First-principles data

[r2SCAN meta-GGA] Hf2N2Se (space group P-3m1, trigonal): unit cell volume (Z = 1) = 74.85 Å³, volume per atom = 14.97 Å³
[r2SCAN+U] K2NaPuF8 (space group I4/mmm): unit cell volume = 372.0 Å³, number of atoms in the cell = 24, volume per atom = 15.50 Å³
[r2SCAN meta-GGA] DyRh4Pb (space group P63mc, hexagonal): volume of the unit cell = 208.1 Å³, number of atoms in the cell = 12
[r2SCAN+rVV10] BiIn2SnTe4 (space group P2/m, monoclinic): unit cell volume = 252.2 Å³, number of atoms in the cell = 8
[r2SCAN meta-GGA] ZnBeVBO6 (space group C2, monoclinic): unit cell volume = 202.8 Å³, number of atoms in the cell = 20, volume per atom = 10.14 Å³
[Stillinger-Weber (force field)] CdZn4Se3Te2 (space group R3m, rhombohedral): cell volume (hexagonal axes) = 775.0 Å³, number of formula units Z = 3, volume per atom = 25.83 Å³
[MACE-MPA-0 (machine-learned potential)] BaRh2B2 (space group I4/mmm): unit cell volume (10 atoms) = 180.7 Å³
[CHGNet 0.3.0 (machine-learned potential)] Cu2MnAlO4 (space group P-3m1): cell volume V (Z = 1) = 87.63 Å³